Simulation summary

At the MACE-MPA-0 (machine-learned potential) level, ZrSiCSn (No. 156) shows a lowest zone-center optical phonon frequency (negative if imaginary) of 35.27 cm^-1.
According to PBEsol, RbOsF6 (R-3) (on the lattice of KOsF6) has a lowest zone-center optical phonon frequency (negative if imaginary) of 71.59 cm^-1.
At the PBEsol level, Zr2As (No. 139) (+2% uniaxial deformation along [001], cell otherwise fixed) shows a lowest zone-center optical phonon frequency (negative if imaginary) of 95.02 cm^-1.
According to HISS, Tl2H2I3Br (No. 42) ((001) in-plane biaxial strain of +1%) has a lowest zone-center optical phonon frequency (negative if imaginary) of -62.41 cm^-1.
According to vdW-DF3-opt1, L12 Pt3In (Pm-3m) has a lowest zone-center optical phonon frequency (negative if imaginary) of 98.83 cm^-1.
According to MACE-MPA-0 (machine-learned potential), BaRu2Sn (No. 166) has a lowest zone-center optical phonon frequency (negative if imaginary) of 45.10 cm^-1.
At the r2SCAN level, MgHg3SSe2Te (No. 8) ((100) in-plane biaxial strain of +1.2%) shows a lowest zone-center optical phonon frequency (negative if imaginary) of 21.18 cm^-1.
According to PBEsol, Cs2AgCl7 (No. 139) ([001] axis strained uniaxially by +2.4%) has a lowest zone-center optical phonon frequency (negative if imaginary) of 33.43 cm^-1.
According to MACE-MPA-0 (machine-learned potential), TaMn4Ru (No. 216) ((111) in-plane biaxial strain of +1%) has a lowest zone-center optical phonon frequency (negative if imaginary) of -25.25 cm^-1.
At the rigid-ion Morse (force field) level, Zn2SiO4 (No. 121) shows a lowest zone-center optical phonon frequency (negative if imaginary) of 190.8 cm^-1.
At the PET-OMAD-S+D3(BJ) (machine-learned potential) level, BiSbSeTe2 (No. 10) ([010] axis strained uniaxially by -1.5%) shows a lowest zone-center optical phonon frequency (negative if imaginary) of 47.68 cm^-1.
At the PET-OMat-S (machine-learned potential) level, NaLi3TiS4 (P-43m) shows a lowest zone-center optical phonon frequency (negative if imaginary) of 111.6 cm^-1, a mean phonon thermal conductivity κ_ph at a temperature of 300 K of 3.390 W/(m·K) and a lattice thermal conductivity (κ_xx + κ_yy + κ_zz)/3 at 300 K with one isotope per element of 3.401 W/(m·K).